Calculated properties

Formula, Space group, System, Theory, Remark, Result, lab value
(100) SnCuAg2Se4 surface, "I-42m, #121", 11.4 Å film, LDA, doubtful: it includes the strain energy of another functional's geometry, surface energy 0.67 J/m², -
ZnCdMgAsP, "P3m1, #156", -, HSE06, -, "highest vibration at Γ, without the longitudinal shift, in HSE06 297 cm⁻¹; strength of the strongest infrared line in HSE06 1143 km/mol per formula unit; strength per volume of all the infrared lines in HSE06 21.49 km/mol per Å³; share of the strongest infrared line in the strength of all, in HSE06 51 %; frequency of the strongest infrared line in HSE06 230 cm⁻¹", -
pyrophanite (TiMnO3), "R-3, #148", -, PBE, -, lattice constant a 5.137 Å; lattice constant c 14.325 Å, a = 5.126 Å (ilmenite)
Bi2PaRb, "R-3m, #166", -, r²SCAN shifted to the HSE06 gap + SOC, -, computed onset above band gap 0.27 eV; onset of direct absorption at 10 per μm 1.43 eV; direct absorption at 589 nm 35 per μm; efficiency of an ideal solar cell 0.5 μm thick by direct absorption 23.3 %, -
C13H10F3N3O2, P-1, -, r²SCAN+rVV10, -, volume 9.6 Å³ per atom, -
Ba4HgPb2, R-3m, -, r2SCAN, -, computed band gap 0.37 eV, -
Hg3Bi2S2Cl8, "C2/m, #12", -, r²SCAN+rVV10, -, mean electron mass 1.40 electron masses, -
AuLaCaGe, "F-43m, #216", -, r2SCAN, -, energy of formation -0.86 eV per atom, -
alpha-Zr, "P63/mmc, #194", at 300 K, r2SCAN, "metallic, and in good metals electrons carry most of the heat; the lattice part leaves out scattering by electrons, so may be too high", electronic thermal conductivity by Wiedemann Franz at 300 K 17 W/(m K); lattice thermal conductivity 12 W/(m K); isotopically pure lattice thermal conductivity 13 W/(m K); lattice thermal conductivity in 100 nm grains 9.7 W/(m K); lattice thermal diffusivity 7.1 mm²/s; isochoric heat capacity 1.70 MJ/(m³ K); heat capacity weighted anharmonic linewidth percent of frequency 1.4, "thermal conductivity = 21.1 W/(m K) (α, 298 K)"
Bi4RhLa2, "P-4m2, #115", -, r²SCAN+rVV10, -, states at the Fermi level 0.82 per eV per atom, -
Y2TlCsS4, "P-6m2, #187", -, r²SCAN+rVV10, -, vibrational free energy (50 K) 28 meV/atom; vibrational free energy (100 K) 23 meV/atom; vibrational free energy (200 K) 1 meV/atom; vibrational free energy (298 K) -32 meV/atom; vibrational free energy (600 K) -177 meV/atom; vibrational free energy (1000 K) -429 meV/atom, -
AlRuBiLaO6, "R3, #146", at 6 GPa, r2SCAN, -, density of states within about 0.2 eV of the Fermi level 0.398 states/eV per atom; spin polarisation near the Fermi level -99.87 %; largest spin moment on one atom 0.643 μB, -
monoclinic HfO2, -, nearest-neighbor N_O–Nb_Hf pair, r2SCAN, the host may rearrange around N_O–Nb_Hf(+4); the host may rearrange around N_O(+3), binding energy (positive if they attract) (N_O(+3) + Nb_Hf(+1) → N_O–Nb_Hf(+4)) -0.39 eV, -
Zn4O9As2, "P21/c, #14", "Cl_O, site 4e at 0.49 0.17 0.01, in the growth that favours it most", r²SCAN with HSE06 band edges, -, formation energy with Fermi level at valence band top (charge +1) -2.02 eV; formation energy with Fermi level at valence band top (charge -1) 4.98 eV, -
RuNbSrAs2, "I-4m2, #119", -, r2SCAN, -, states at the Fermi level 0.45 per eV per atom, -
AlNaTe2, "I-42d, #122", -, PBEsol, -, energy of formation -0.62 eV per atom, -
Sr4Al6WO16, I-43m, electrons, HSE06 + SOC, -, Seebeck coefficient at 900 K (doping 1e+18 per cm³) -561 μV/K; Seebeck coefficient at 900 K (doping 1e+19 per cm³) -364 μV/K; Seebeck coefficient at 900 K (doping 1e+20 per cm³) -178 μV/K; Seebeck coefficient at 900 K (doping 1e+21 per cm³) -33 μV/K, -
rock-salt RbF, "Fm-3m, #225", +2% uniaxial strain along [001], HSE06@PBE, -, computed band gap 7.72 eV, unstrained RbF (Fm-3m): band gap = 10.0 eV (approximate value)
Pt6VZr, "P4/mmm, #123", -, r2SCAN, -, interband ε2 (3 eV) 28; interband ε2 (5 eV) 8.9, -
(110) VSbO4 surface, "Pbcn, #60", -, r²SCAN+rVV10, -, surface ionization energy 6.88 eV, -
BaSrGa2Si2, P-3m1, -, r2SCAN, -, quadrupole coupling size (Sr) 7.37 MHz; highest NQR line (Sr) 1.23 MHz; field gradient Vzz (Ga) 1.07 ×10²¹ V/m²; field gradient's asymmetry (Ga) 0.00; quadrupole coupling size (Ga) 4.43 MHz; highest NQR line (Ga) 2.22 MHz, -
C6H4S4, "P21/c, #14", at 1.5 GPa, mTASK, -, hole mass (harmonic mean over directions) 1.760 m_e, -
TiZn2Ge, P4/mmm, -, PBEsol, -, lowest optical phonon at the zone centre (negative if imaginary) 142.2 cm⁻¹; resistivity from phonons at 300 K (in the basal plane) 8.656 μΩ cm; resistivity from phonons at 300 K (along c) 11.62 μΩ cm; electron-phonon coupling constant λ 0.208; electrons' mean free path at 300 K 14.73 nm, -
GaRu3Sc4, "R-3m, #166", -, r2SCAN, -, nearest neighbours (Sc–Ru) 2.70 Å; nearest neighbours (Sc–Ga) 2.83 Å, -